r2SCAN+rVV10 with HSE06 band edges run on Ta₃AlC₂(0001)/CaCN₂(112̄0) interface, coincidence cell 2 (remark: this method failed a lab check: a barrier's change between two metals on one substrate) finished: n-type SBH = 1.96 eV, p-type SBH = 2.89 eV
r2SCAN with HSE06 band edges run on Eu in contact with InGaAs₂(110) (remark: this method failed a lab check: a barrier's change between two contacts on one III–V crystal; this method failed a lab check: a barrier's change between two nitrides or other such compounds on Si or Ge) finished: n-type SBH = 0.110 eV, p-type SBH = 0.409 eV